Calculated properties

compound & symmetry & system & method & remark & result & measured \\
\hline
Cm(OH)2Br & P21/m & - & DFT-r2SCAN & - & E_f -2.09 eV/atom & - \\
P63/m Si3N4(10-10) on F-43m BAs(110) & - & - & r2SCAN+rVV10 & - & work of separation 1.49 J/m2; shortest nearest-neighbor distance across the interface 1.42 angstrom; interfacial dipole energy 0.14 eV & - \\
orthorhombic BaSr3H4As4 & Imm2, orthorhombic & - & PET-MAD-S 1.6 (machine-learned potential) & - & frequency of the lowest Γ-point optical mode (negative values denote imaginary frequencies) -433.0 cm-1 & - \\
Tm2BeB3C2 & Amm2 & - & DFT-r2SCAN & - & cell volume per atom 10.7 Å³/atom & - \\
monoclinic NbCl4 & C2/m, monoclinic & p-type transport & HSE06 with spin–orbit coupling & The holes are so heavy that they may hop rather than move in bands, which the calculation assumes & absolute Seebeck coefficient S(T = 600 K) at doping level N = 1e+18 cm⁻³ 782 μV/K; absolute Seebeck coefficient S(T = 600 K) at doping level N = 1e+19 cm⁻³ 584 μV/K; absolute Seebeck coefficient S(T = 600 K) at doping level N = 1e+20 cm⁻³ 384 μV/K; absolute Seebeck coefficient S(T = 600 K) at doping level N = 1e+21 cm⁻³ 176 μV/K & - \\
rhombohedral CaIn2SnCl6 & R3, rhombohedral & - & r2SCAN+rVV10 & - & conduction-band density-of-states effective mass 3.0 mₑ; 300 K effective density of conduction-band states N_C 1.3e+20 cm⁻³; spacing of the two lowest CBs 0.46 eV; effective hole mass 1.5 mₑ; m*_DOS,h 1.3 mₑ; N_v at room temperature 3.8e+19 cm⁻³ & - \\
orthorhombic Cs3AgSn4 & Pmmn, orthorhombic & - & r2SCAN+rVV10 & - & rigidity modulus 7 GPa; elastic modulus 19 GPa & - \\
trigonal Mg2Ga2S5 & P-3m1, trigonal & electrons as charge carriers & r2SCAN with spin–orbit coupling & - & absolute Seebeck coefficient S(T = 300 K) at doping level N = 1e+18 cm⁻³ -322 μV/K; absolute Seebeck coefficient S(T = 300 K) at doping level N = 1e+19 cm⁻³ -144 μV/K; absolute Seebeck coefficient S(T = 300 K) at doping level N = 1e+20 cm⁻³ -40 μV/K & - \\
triclinic LaAg(SeO4)2 & P-1, triclinic & - & DFT-r2SCAN & - & elastic constant C24 -5.7 GPa; elastic constant C25 -1.4 GPa; elastic constant C26 6.7 GPa; elastic constant C34 -9.2 GPa; elastic constant C35 3.7 GPa; elastic constant C36 8.0 GPa & - \\
orthorhombic KAlAs4(013) surface & Pnma, orthorhombic & - & DFT-r2SCAN & - & surface ionization potential 3.80 eV & - \\
tetradymite-type Sb2Te2Se & - & native tellurium interstitial (Te_i), in the growth that favours it most & r2SCAN+rVV10 with HSE06 band edges & - & formation energy in the -2 charge state with the Fermi level at the valence band maximum 3.05 eV & - \\
orthorhombic MgRuPtSn & Pmmm, orthorhombic & - & DFT-r2SCAN & - & nearest-neighbour bond length d(Mg–Pt) 2.73 angstrom; nearest-neighbour bond length d(Ru–Sn) 2.73 angstrom & - \\
triclinic Ni2CoMn3(PO4)6 & P1, triclinic & - & r2SCAN+U & - & electron m* at 3° relative to [11−1] 4.6 mₑ; electron m* at 4° relative to [1−11] 7.5 mₑ & - \\
orthorhombic Nb12AlSn3 & Pmmm, orthorhombic & - & DFT-r2SCAN & - & intensity reflection coefficient at 450 nm 55 %; intensity reflection coefficient at 550 nm 56 %; intensity reflection coefficient at 633 nm 57 %; intensity reflection coefficient at 650 nm 56 % & - \\
URuB4 & Cmmm & - & DFT-r2SCAN & - & U spin moment magnitude (with SOC) 1.28 μ_B & - \\
tetragonal Ni4GaAl3 & P4/mmm, tetragonal & - & DFT-r2SCAN & - & zz component of the Ga electric-field-gradient tensor in its principal axis system -1.21 ×10²¹ V/m²; electric field gradient asymmetry η at the gallium nucleus 0.00; absolute value of eQV_zz/h at the gallium nucleus 4.99 MHz; highest zero-field quadrupole resonance frequency of the Ga nuclei 2.49 MHz & - \\
hexagonal Ta5Fe3 & P63/mcm, hexagonal & - & DFT-r2SCAN & - & E_f 0.09 eV/atom & - \\
orthorhombic SnTe & Pnma, orthorhombic & - & rev-vdW-DF2 & - & ρ 6.37 g/cc; decomposition energy ΔE_d (compound minus competing phases) 28 meV per atom & SnTe (NaCl structure, Fm-3m): density 6.51 g/cm³ \\
monoclinic Li2AgTcCl8 & C2/m, monoclinic & - & DFT-r2SCAN & - & electron effective mass along b 0.61 mₑ; electron effective mass along the c axis 2.9 mₑ & - \\
Sr3Ni2O5 & Immm & - & Boltzmann equation in the hybrid HSE06 & - & off-diagonal fraction κ_OD/κ_L at room temperature from phonon Boltzmann transport at the HSE06 level 4.20 %; κ_L,max/κ_L,min at room temperature (HSE06, BTE) 1.69; smallest eigenvalue of κ_lat (HSE06, phonon BTE, T = 300 K) 5.85 W/m-K; mode-averaged phonon linewidth normalized by frequency at room temperature with the HSE06 hybrid functional 2.2 %; directionally averaged HSE06 κ_L at room temperature 7.34 W/m-K & - \\
α-GeSe & Pnma & Rh substituting for Ge, 1 in 16 & rVV10 & - & cell spin magnetic moment 1 μ_B; largest atomic spin magnetic moment 0.427 μ_B & - \\
orthorhombic Ni12ZnB5 & Immm, orthorhombic & - & DFT-r2SCAN & - & intensity reflection coefficient at 450 nm 58 %; intensity reflection coefficient at 550 nm 60 %; intensity reflection coefficient at 633 nm 62 %; intensity reflection coefficient at 650 nm 62 % & - \\
Rb4Np3PuS8 & R-3m & - & r2SCAN+rVV10 shifted to the HSE06 gap & - & calculated offset of the absorption onset above the band gap 0.03 eV; lowest photon energy with direct absorption coefficient α_dir ≥ 10 μm⁻¹ 2.15 eV; absorption coefficient at 589 nm from direct transitions 6.3 per μm; ideal solar cell efficiency for a 0.5 μm thick absorber with direct absorption only 24.9 % & - \\
tetragonal Rb2CuAuC4 & P4/mmm, tetragonal & 2 + 2 superlattice & PET-MAD-S 1.6 (machine-learned potential) & - & cell volume per atom 25.5 Å³/atom & - \\
monoclinic Sc2MnAlBi & P21, monoclinic & - & r2SCAN+rVV10 & - & cell volume per atom 21.6 Å³/atom & - \\
chalcopyrite CdSnAs2 & I-42d, tetragonal & - & r2SCAN+rVV10 & - & E_f -0.18 eV/atom & formation enthalpy -60.7 kJ/mol \\
tetragonal EuIn & P4/mmm, tetragonal & - & DFT-r2SCAN & - & mean Eu Bader volume 23.1 Å3; mean In Bader volume 38.0 Å3 & - \\
trigonal TlAcUO6 & P-31c, trigonal & - & DFT-r2SCAN & - & E_hull 54 meV per atom; atomization energy per atom 5.82 eV/atom; ρ 8.40 g/cc; SOC-corrected formation energy -2.711 eV/atom & - \\
cubic ScMgPtCu & F-43m, cubic & - & DFT-r2SCAN & - & mean Sc Bader volume 10.4 Å3; mean Mg Bader volume 5.6 Å3; mean Pt Bader volume 30.2 Å3; mean Cu Bader volume 19.2 Å3 & - \\
monoclinic Ca3HfSi2O9 & P21/c, monoclinic & - & DFT-r2SCAN & - & average electron effective mass 0.68 mₑ & - \\
orthorhombic CsK2BS3 & Pmmn, orthorhombic & - & r2SCAN+rVV10 & - & E_f -1.21 eV/atom & - \\
trigonal CsKSn2Sb2 & P3m1, trigonal & - & r2SCAN+rVV10 shifted to the HSE06 gap & - & refractive index perpendicular to the c axis at 589 nm 4.38; n_c(589 nm) 3.19 & - \\